## EuCo2P2 (space group No. 139)
PBE results
cell volume V: 154.5 Å³
number of atoms in the cell: 10

## W2Be (space group No. 140)
r²SCAN results
unit cell volume (Z = 4): 156.4 Å³
volume per atom: 13.03 Å³

## PbMgSn2S4 (space group No. 65)
r²SCAN results
unit cell volume: 372.4 Å³
number of formula units Z: 2

## Tl4Sn2SiO3(PO4)2 (space group P21)
r²SCAN+rVV10 results
unit cell volume (Z = 2): 717.2 Å³

## LaNiZn (space group No. 189)
SevenNet-0 (machine-learned potential) results
cell volume V: 179.4 Å³
number of formula units Z: 3

## V5ZnB4 (space group No. 83)
PBE results
unit cell volume: 99.40 Å³
number of atoms in the cell: 10

## AgSn4 (space group No. 125)
PET-MAD-S 1.6 (machine-learned potential) results
unit cell volume (Z = 2): 257.3 Å³
volume per atom: 25.73 Å³

## Li2AgF3 (space group No. 12)
BLYP results
remark: doubtful: it relaxed to a cell whose proportions differ from the given one's by over 8%
unit-cell volume (Z = 4): 285.1 Å³

## HoCr2Si2 (space group I4/mmm)
r²SCAN results
volume of the conventional unit cell (Z = 2): 167.2 Å³

## W3Si4 (space group No. 139)
PET-OMat-S (machine-learned potential) results
volume of the unit cell (Z = 2): 196.2 Å³
volume per atom: 14.01 Å³

## Fe3S4 (space group C2/m)
PBEsol results
remark: doubtful: it relaxed to a cell whose proportions differ from the given one's by over 8%
cell volume (Z = 2): 175.7 Å³

## PbCu6MnW8O32 (space group No. 1)
r²SCAN+U results
volume of the unit cell (48 atoms): 549.6 Å³

## Ba4SiGeTe8 (space group No. 6)
PET-OMat-S (machine-learned potential) results
conventional cell volume: 550.1 Å³
number of formula units Z: 1
volume per atom: 39.29 Å³

## dolomite-type SrB2SnO6 (space group No. 148)
PBE results
cell volume (hexagonal axes): 367.2 Å³
number of atoms in the cell: 30
volume per atom: 12.24 Å³

## Cs2NiCdH6 (space group No. 225)
r²SCAN+rVV10 results
volume of the unit cell: 662.4 Å³
number of formula units Z: 4
volume per atom: 16.56 Å³

## Cs3(CO3)F (space group No. 167)
r²SCAN results
volume of the unit cell (hexagonal axes, Z = 6): 1083 Å³